Simulation summary

r²SCAN run on orthorhombic NbPd4Pt [Cmmm, #65] finished: shear modulus = 80.7 GPa, Young's modulus = 214 GPa, Poisson ratio = 0.33, density = 12.9 g/cm³, hydrostatic bulk modulus = 206 GPa, universal anisotropy index = 0.38
r²SCAN run on orthorhombic Sc7Au3N2 [Cmmm, #65] finished: shear modulus = 63.6 GPa, Young's modulus = 163 GPa, Poisson ratio = 0.28, density = 7.56 g/cm³, hydrostatic bulk modulus = 123 GPa, universal anisotropy index = 0.32
r²SCAN run on orthorhombic HfMnAs [Pnma, #62] finished: shear modulus = 76 GPa, Young's modulus = 192 GPa
r²SCAN run on orthorhombic Na2Ti2Si2O9 [Pbcn, #60] finished: shear modulus = 68 GPa, Young's modulus = 168 GPa
r²SCAN run on rhombohedral YHfZr2N4 [R3m, #160] finished: shear modulus = 156 GPa, Young's modulus = 386 GPa
r²SCAN run on tetragonal DyPt2Ge2 [P4/nmm, #129] finished: shear modulus = 18.5 GPa, Young's modulus = 53.2 GPa, Poisson ratio = 0.44, density = 12.6 g/cm³, hydrostatic bulk modulus = 143 GPa, universal anisotropy index = 5.4
r²SCAN+rVV10 run on chalcopyrite silver gallium ditelluride finished: shear modulus = 17 GPa, Young's modulus = 47 GPa
r²SCAN run on trigonal NaYCd2S4 [P-3m1, #164] finished: shear modulus = 20 GPa, Young's modulus = 53 GPa
r²SCAN+rVV10 run on monoclinic Ba5SnS6 [C2/m, #12] finished: shear modulus = 25.7 GPa, Young's modulus = 65.4 GPa, Poisson ratio = 0.27, density = 4.41 g/cm³, hydrostatic bulk modulus = 48.3 GPa, universal anisotropy index = 1.3
r²SCAN run on rhombohedral Y2Ni3Rh [R-3m, #166] finished: shear modulus = 46.5 GPa, Young's modulus = 125 GPa, Poisson ratio = 0.35, density = 8.05 g/cm³, hydrostatic bulk modulus = 138 GPa, universal anisotropy index = 0.31
r²SCAN run on cubic Th3Pt3Sb4 [I-43d, #220] finished: shear modulus = 60 GPa, Young's modulus = 155 GPa
r²SCAN run on tetragonal NdAu2Ge2 [I4/mmm, #139] finished: shear modulus = 35.9 GPa, Young's modulus = 96.6 GPa, Poisson ratio = 0.35, density = 11.1 g/cm³, hydrostatic bulk modulus = 103 GPa, universal anisotropy index = 0.54